BEEF-vdW run on Fr3LuF6 [I4/m] finished: unit cell volume = 531.4 Å³, number of atoms in the cell = 20
DFT (PBE) run on RbNa2BO3 [Pmmn] finished: cell volume = 200.3 Å³, number of formula units Z = 2
PET-OMat-S (machine-learned potential) run on Ag2AuRu [Pmm2] finished: volume of the conventional unit cell (4 atoms) = 66.84 Å³, volume per atom = 16.71 Å³
DFT (PBEsol) run on Cu4Sb4Sr [I4/m] finished: unit cell volume = 386.5 Å³, number of atoms in the cell = 18